Within r²SCAN+rVV10, the manganese titanium oxide Mn6Ti8O25 (Pm-3m, No. 221) is found to have a net magnetic moment of 0.00 μB/formula unit. Within LDA, Fe3 Ga1 In2 Nb3 Ni3 (Imm2, No. 44) (remark: another spin order may be lower) is found to have a net magnetic moment of 4.05 μB/formula unit. the thallium bismuth neptunium sulfide Tl2Bi2NpS6 (C2/m, No. 12) was studied in r²SCAN+rVV10, where its net magnetic moment equals 3.00 μB/formula unit. lithium iron dioxide (P41212, No. 92) was studied in r²SCAN+U, where its net magnetic moment equals 0.00 μB/formula unit. Within HSE06, the thallium protactinium fluoride TlPaF6 (R-3m, No. 166) is found to have a net magnetic moment of 0.00 μB/formula unit. Within PBEsol+SOC, intermetallic MnCoPtAl (F-43m, No. 216) is found to have a net magnetic moment of 4.98 μB/formula unit. Within PBEsol, intermetallic Y3Al (Pm-3m, No. 221) is found to have a net magnetic moment of 0.00 μB/formula unit. intermetallic UAuSn (P63/mmc, No. 194) was studied in BEEF-vdW (remark: other calculations of this phase find no net moment), where its net magnetic moment equals 3.06 μB/formula unit.